DFT results

We ran r²SCAN+rVV10 on orthorhombic Na2BaHgP2 (space group Pmc21) and found that its modulus of rigidity (G) is 18.7 GPa and its Young's modulus is 47.8 GPa.
We ran PBE+U on monoclinic Mn5O8(OH)2 (space group Cm) and found that its volume per atom is 9.4 A^3/atom.
We ran r²SCAN+rVV10 on CaHg2TiF6 (space group Fm-3m) and found that its ΔHf is -2.98 eV per atom.
We ran PET-OMat-S (machine-learned potential) on GaAlP2 (space group P-4m2) and found that its softest optical mode frequency at q = 0 (negative if unstable) is 121.5 1/cm, its average lattice thermal conductivity at room temperature is 43.69 W m-1 K-1, its κL (⊥ c, 300 K) is 47.70 W m-1 K-1, its phonon thermal conductivity along the c-axis at room temperature is 35.66 W m-1 K-1 and its mean phonon thermal conductivity κph at room temperature, excluding phonon-isotope scattering is 44.86 W m-1 K-1.